Calculated properties

Formula; Symmetry; Theory; E above hull [meV per atom]; Cohesive energy [eV atom⁻¹]; DOS at the Fermi level [per eV per atom]; Sommerfeld constant without mass enhancement [mJ/(mol K²)]; ρ [g/cm3]; Formation energy with SOC [eV atom⁻¹]
Sc2Hf2Sn2N; I4/mmm; r2SCAN; 66; 5.55; 0.66; 10.85; 8.12; -0.964